Calculated properties

r²SCAN+rVV10 predicts that glassy Si0.69Zr0.24B0.07Ox (remark: a learned potential made the glass; the cells have voids) has a harmonic specific heat at 500 K of 0.807 kJ/(kg K) and a harmonic specific heat at 600 K of 0.856 kJ/(kg K).
r²SCAN+SOC predicts that C11H12N4O (C2/c) has a hole-band spin splitting of 0.00 meV, a linear spin-splitting coefficient for holes of 0.00 eV Å, a conduction-band spin splitting of 0.00 meV and a spin-splitting coefficient αCB of 0.00 eV Å.
r²SCAN gives CrMgSe2 (P4/mmm) (absolute temperature 300 K) (remark: metallic, and in good metals electrons carry most of the heat; the lattice part leaves out scattering by electrons, so may be too high) a lattice thermal conductivity along the a axis within a single 100 nm grain of 4.9 W/m-K, a lattice contribution to the thermal conductivity along b within one grain of size 100 nm of 4.9 W/m-K and a lattice thermal conductivity along the c axis within a single 100 nm grain of 3.9 W/m-K.
r²SCAN+rVV10 shifted to the HSE06 gap gives LaSb3Zn3 (P63/mmc) a no(589 nm) of 5.08 and a nc(589 nm) of 4.42.
r²SCAN predicts that germanium diffusing interstitially in boron nitride (BN) (zinc-blende, doubly positive) (remark: this method missed its lab check) has a ΔEm for three-dimensional migration of 4.93 eV.
r²SCAN+rVV10 gives I4/mmm SrGa4(103) on Pm-3n Nb3Pt(110) an ideal work of separation of 3.25 J m-2, a shortest nearest-neighbour distance across the interface of 2.55 Å and a CPD of -0.129 eV.
r²SCAN with HSE06 band edges predicts that F on Se's site in Mg2SiSe4 (Pnma) (site 4c at 0.41 0.25 0.26) has a ZPL energy for hole capture by the -1 charge state of 1.74 eV, an E_rel (h⁺ capture at q = -1) of 0.71 eV, a mean energy of the phonons coupled to hole capture by a centre of charge -1 of 34 meV, a lower-bound Huang-Rhys factor for capture of a hole by the defect with charge -1 of 21.2, a classical hole capture barrier (q = -1) of 0.37 eV and an emission peak energy for radiative hole capture in charge state -1 of 1.02 eV.
r²SCAN gives CCr2N (P-6m2) (m/n superlattice, m = 1, n = 1) a heat of formation of -0.22 eV atom⁻¹.
SOGGA11 predicts that CdCr2O6V (R3) (12% unlike-species pairs, R3 ordering) has a largest local spin magnetic moment μ_spin of 2.779 μB.
r²SCAN predicts that LaPtZn (Pnma) has a density of states at the Fermi level with spin-orbit coupling of 0.68 per eV per atom and an atomization energy per atom with SOC of 4.45 eV atom⁻¹.
r²SCAN predicts that CaPtAuAl5 (Imm2) has an average interband dielectric loss factor ε″ over the 800–2500 nm band of 27.
r²SCAN+rVV10 shifted to the HSE06 gap gives Cl8Hg2Pu (P-1) a calculated absorption onset energy minus bandgap of 0.16 eV, a threshold energy for direct absorption of 10 per micrometer of 4.46 eV, a direct contribution to the absorption coefficient at 589 nm of 0.00 per μm and an ideal PCE at 0.5 μm absorber thickness (direct transitions only) of 14.3 %.
r²SCAN predicts that AuS4Sc6 (Cmcm) has a mean Bader atomic volume of gold of 37.1 Å^3, a mean Bader atomic volume of scandium of 12.1 Å^3 and a mean Bader atomic volume of sulfur of 24.6 Å^3.
r²SCAN predicts that As2Mn2Sr (I4/mmm) (absolute temperature 300 K) has a median mean free path (MFP) of heat-conducting phonons of 11 nm, a median group velocity of heat-carrying phonons of 2.0 km s⁻¹ and a median lifetime of heat-carrying phonons of 5.5 ps.
r²SCAN gives Ag2Sn4Sr3 (C2/m) a density of states at the Fermi level with spin-orbit coupling of 0.39 per eV per atom.
HSE gives Cl2F4K2W (C2/m) a calculated smallest direct gap of 2.49 eV.